Simulation summary

According to DFT (r2SCAN), Ca3RhC4 [C2/m] has a unscreened plasma energy of free electrons of 2.53 eV, a least unscreened plasma energy over polarisations of 1.53 eV, a lowest plasmon of 10.25 eV, a sunlight absorbed by an opaque piece of 67 %, a daylight through a 10 nm film of 53 % and a width of hyperbolic range of 0.42 eV.
According to a dielectric-dependent hybrid+SOC, PbZr0.25Ge0.75O3/AgSbO3 on SrTiO3(001) (remark: this method failed a lab check: barrier for electrons) has an electron barrier from the first layer into the second of -2.30 eV.
At the DFT (r2SCAN) level, the CaPd<sub>4</sub>Ag(100) surface [F-43m] (terminated by a half layer of Ag, with 2 Pd beneath) shows a surface energy of 1.3 J/m2.
According to r2SCAN with HSE06 band edges, a Sb vacancy defect (Vac<sub>Sb</sub>) in hexagonal perovskite Ba<sub>3</sub>MgSb<sub>2</sub>O<sub>9</sub> (in the growth that favours it most) has a formation energy with Fermi level at valence band top (charge +2) of 1.75 eV, a formation energy with Fermi level at valence band top (charge +1) of 2.96 eV, a formation energy with Fermi level at valence band top (charge 0) of 4.20 eV, a formation energy with Fermi level at valence band top (charge -1) of 6.07 eV and a formation energy with Fermi level at valence band top (charge -2) of 8.64 eV.